monoclinic Ti<sub>2</sub>Ga<sub>2</sub>N (space group Cm) by r2SCAN -> conventional cell volume (150 atoms) 2022 Å³
cubic Sn<sub>3</sub>MnO (space group Pm-3m) by HSE06 -> unit cell volume (5 atoms) 106.2 Å³
orthorhombic BiAlPAs (space group Pmm2) by r2SCAN -> unit cell volume 216.8 Å³, number of atoms in the cell 8, volume per atom 27.10 Å³
monoclinic Rb<sub>2</sub>NaTaS<sub>4</sub> (space group C2) by r²SCAN+rVV10 -> unit-cell volume 497.9 Å³, number of atoms in the cell 16, volume per atom 31.12 Å³